Task: estimate the DFT-r2SCAN result for orthorhombic As1 Ni3 (010) in Cmcm (slab: large).
Answer: adsorption energy of F by r2SCAN -0.09 eV